{"compound": "Na₂Pt₃Se₄", "space_group": "Fmmm, orthorhombic", "method": "PET-OMat-S (machine-learned potential)", "remark": "doubtful: it relaxed to a cell whose proportions differ from the given one's by over 8%", "lowest optical phonon frequency at Γ (imaginary shown as negative) [cm⁻¹]": -57.06}
{"compound": "BaB₄O₇ (barium tetraborate)", "space_group": "P2₁2₁2, orthorhombic", "method": "r2SCAN with the gap of HSE06, with independent particles", "largest principal static electronic refractive index n(0)": 1.75, "effective single-oscillator energy [eV]": 15.2}